First-principles data

Within r2SCAN, Rb₂InBiCl₆ (R3, rhombohedral) is found to have a unit-cell volume (hexagonal axes, 30 atoms) of 1055 Å³ and a volume per atom of 35.18 Å³.
Within HSE03, WMn₄Al (F4̄3m, cubic) (remark: doubtful) is found to have a unit cell volume (Z = 4) of 386.8 Å³ and a volume per atom of 16.12 Å³.
YInAl₂N₄ (P2/m, monoclinic) was studied in LDA, where its unit cell volume equals 85.40 Å³ and its number of atoms in the cell equals 8.
Within r2SCAN, Ce₄ZrO₁₀ (R3̄m, rhombohedral) is found to have a unit cell volume (hexagonal axes) of 581.0 Å³ and a number of atoms in the cell of 45.
Within PBE, LiAgTa₂O₆ (R3, rhombohedral) is found to have a volume of the unit cell (hexagonal axes, Z = 3) of 353.1 Å³ and a volume per atom of 11.77 Å³.
LiTiAl₆ (Fm3̄m, cubic) was studied in r2SCAN, where its cell volume V (32 atoms) equals 499.2 Å³.
RuBC (Amm2, orthorhombic) was studied in HSE06, where its cell volume V (6 atoms) equals 53.19 Å³ and its volume per atom equals 8.865 Å³.
Pd₈Cd₃Ga (P1, triclinic) was studied in HSE06, where its unit-cell volume equals 192.1 Å³, its number of formula units Z equals 1 and its volume per atom equals 16.01 Å³.
Within HSE06, KCuTe (P63/mmc) is found to have a volume of the unit cell (6 atoms) of 175.7 Å³.
Zr₁₀NiSnSb₄ (I422, tetragonal) was studied in r2SCAN, where its cell volume (Z = 2) equals 689.9 Å³.
CaSi₂ (I4₁/amd, tetragonal) was studied in r2SCAN, where its unit cell volume equals 245.4 Å³ and its number of atoms in the cell equals 12.
MgScPdNi (F-43m) was studied in r2SCAN-L, where its unit cell volume (16 atoms) equals 255.2 Å³.
Within rev-vdW-DF2, GeSe2 (P21/c) is found to have a conventional cell volume of 329.4 Å³ and a number of formula units Z of 4.
ScS₂ (C2/m, monoclinic) was studied in PET-OMat-S (machine-learned potential), where its unit-cell volume equals 237.6 Å³ and its number of atoms in the cell equals 12.
Within BEEF-vdW, BaAl2Ge2 (Fmmm) (remark: doubtful: it relaxed to a cell whose proportions differ from the given one's by over 8%) is found to have a unit cell volume (Z = 4) of 482.2 Å³.
Ni3Sn2Bi (Cmcm) was studied in SevenNet-l3i5 (machine-learned potential), where its unit cell volume (24 atoms) equals 437.7 Å³.
KBa₄Sb₃O (I4/mcm, tetragonal) was studied in SevenNet-l3i5 (machine-learned potential), where its volume of the unit cell (36 atoms) equals 1350 Å³.
Within r2SCAN+SOC, MgCuAgSiSe₄ (I4̄, tetragonal) is found to have a cell volume of 375.4 Å³, a number of formula units Z of 2 and a volume per atom of 23.46 Å³.
Within r2SCAN+D3(BJ)-ATM, ScCu₃In₂O₆ (C2/m, monoclinic) is found to have a conventional cell volume (24 atoms) of 319.0 Å³.
Within r2SCAN, La₃Ni (Pnma, orthorhombic) is found to have a volume of the conventional unit cell (Z = 4) of 473.1 Å³.
Within HSE06, ScTiN (P-6m2) is found to have a unit-cell volume (6 atoms) of 82.56 Å³ and a volume per atom of 13.76 Å³.
Tc₄CoAl₂Ge (P4/mmm, tetragonal) was studied in r2SCAN, where its unit cell volume equals 106.6 Å³ and its number of atoms in the cell equals 8.
Within r2SCAN, Sr3CaTe4 (Cmmm) is found to have a unit cell volume (16 atoms) of 582.3 Å³.
Cs₈AuTl₅In₆ (R3̄c, rhombohedral) was studied in r2SCAN+rVV10, where its unit cell volume (hexagonal axes) equals 5182 Å³ and its number of atoms in the cell equals 120.
AlV₄S₈ (F4̄3m, cubic) was studied in PBE0, where its unit cell volume equals 956.8 Å³ and its number of atoms in the cell equals 52.
NiRuIrPt (P4mm) was studied in r2SCAN, where its volume of the conventional unit cell (4 atoms) equals 53.80 Å³.
Sr₂NiGa₅Si (Cmcm, orthorhombic) was studied in r2SCAN, where its cell volume V (Z = 4) equals 730.1 Å³ and its volume per atom equals 20.28 Å³.
corundum-type In₂O₃ (R3̄c, rhombohedral) was studied in PBE+D3(BJ), where its cell volume (hexagonal axes, 30 atoms) equals 395.9 Å³ and its volume per atom equals 13.20 Å³.
Ca₂ZnGa (Fm3̄m, cubic) was studied in r2SCAN, where its unit cell volume (Z = 4) equals 388.8 Å³.
Zn₂AsBr (I4̄2d, tetragonal) was studied in optPBE-vdW, where its unit cell volume equals 423.7 Å³ and its number of formula units Z equals 4.
Within vdW-DF2, Zr₄N₃ (Cmmm, orthorhombic) is found to have a volume of the conventional unit cell of 207.5 Å³ and a number of atoms in the cell of 14.
Within PBE, HfN (F-43m) is found to have a volume of the conventional unit cell (8 atoms) of 119.4 Å³.